Computed values

Calculations on BeCdGe2P4 (I-4, tetragonal) with r2SCAN yield a phosphorus electric field gradient (Vzz) of -7.76 ×10²¹ V/m² and an EFG asymmetry parameter η at the P site of 0.85. Calculations on K2ZnCl2F2 (I4/mmm, tetragonal) with r2SCAN yield a fluorine electric field gradient (Vzz) of 9.02 ×10²¹ V/m² and an EFG asymmetry parameter η at the F site of 0.21. With r2SCAN+U, we obtain for CaFe2NpO6 (P1) a calcium electric field gradient (Vzz) of -1.35 ×10²¹ V/m², an EFG asymmetry parameter η at the Ca site of 0.93, a modulus of the calcium nuclear quadrupole coupling e²Qq/h of 1.33 MHz and a Ca NQR frequency ν_NQR (highest line) of 0.260 MHz. Calculations on BaFe3Ge2 (P6_3/mmc, hexagonal) with r2SCAN yield a barium electric field gradient (Vzz) of -10.7 ×10²¹ V/m², an EFG asymmetry parameter η at the Ba site of 0.00, a modulus of the barium nuclear quadrupole coupling e²Qq/h of 60.9 MHz, a Ba NQR frequency ν_NQR (highest line) of 30.5 MHz, a germanium electric field gradient (Vzz) of -0.38 ×10²¹ V/m² and an EFG asymmetry parameter η at the Ge site of 0.00. Calculations on KNaSnBr6 (P-31c) with r2SCAN+rVV10 yield a potassium electric field gradient (Vzz) of -0.18 ×10²¹ V/m², an EFG asymmetry parameter η at the K site of 0.00, a modulus of the potassium nuclear quadrupole coupling e²Qq/h of 0.262 MHz, a K NQR frequency ν_NQR (highest line) of 0.131 MHz, a sodium electric field gradient (Vzz) of 0.25 ×10²¹ V/m² and an EFG asymmetry parameter η at the Na site of 0.00. Calculations on ScTi2Pd9 (P4/mmm) with r2SCAN yield a scandium electric field gradient (Vzz) of 0.31 ×10²¹ V/m², an EFG asymmetry parameter η at the Sc site of 0.00, a modulus of the scandium nuclear quadrupole coupling e²Qq/h of 1.63 MHz, a Sc NQR frequency ν_NQR (highest line) of 0.350 MHz, a titanium electric field gradient (Vzz) of -0.23 ×10²¹ V/m² and an EFG asymmetry parameter η at the Ti site of 0.00. Calculations on KCuUSe3 (Cmcm, orthorhombic) with r2SCAN+rVV10 yield a potassium electric field gradient (Vzz) of -0.31 ×10²¹ V/m², an EFG asymmetry parameter η at the K site of 0.72, a modulus of the potassium nuclear quadrupole coupling e²Qq/h of 0.450 MHz, a K NQR frequency ν_NQR (highest line) of 0.244 MHz, a copper electric field gradient (Vzz) of 0.41 ×10²¹ V/m² and an EFG asymmetry parameter η at the Cu site of 0.99. Calculations on antiperovskite K3AuO with r2SCAN+rVV10 yield a potassium electric field gradient (Vzz) of -9.04 ×10²¹ V/m², an EFG asymmetry parameter η at the K site of 0.00, a modulus of the potassium nuclear quadrupole coupling e²Qq/h of 13.2 MHz, a K NQR frequency ν_NQR (highest line) of 6.59 MHz, a gold electric field gradient (Vzz) of 0.00 ×10²¹ V/m² and an oxygen electric field gradient (Vzz) of 0.00 ×10²¹ V/m². With r2SCAN+rVV10, we obtain for In2Sn2S5 (C2/m, monoclinic) an indium electric field gradient (Vzz) of 13.2 ×10²¹ V/m², an EFG asymmetry parameter η at the In site of 0.72, a modulus of the indium nuclear quadrupole coupling e²Qq/h of 246 MHz, an In NQR frequency ν_NQR (highest line) of 39.2 MHz, a tin electric field gradient (Vzz) of -7.95 ×10²¹ V/m² and an EFG asymmetry parameter η at the Sn site of 0.09. Calculations on Y4P3Se (I4/mmm, tetragonal) with r2SCAN yield a selenium electric field gradient (Vzz) of 0.94 ×10²¹ V/m² and an EFG asymmetry parameter η at the Se site of 0.00. Calculations on CaAcSnN3 (Pmmn, orthorhombic) with r2SCAN yield a tin electric field gradient (Vzz) of -6.16 ×10²¹ V/m² and an EFG asymmetry parameter η at the Sn site of 0.99. Calculations on AgCuCrF6 (C2/c, monoclinic) with r2SCAN+U yield a silver electric field gradient (Vzz) of 3.24 ×10²¹ V/m², an EFG asymmetry parameter η at the Ag site of 0.79, a copper electric field gradient (Vzz) of 28.8 ×10²¹ V/m², an EFG asymmetry parameter η at the Cu site of 0.06, a modulus of the copper nuclear quadrupole coupling e²Qq/h of 153 MHz and a Cu NQR frequency ν_NQR (highest line) of 76.6 MHz.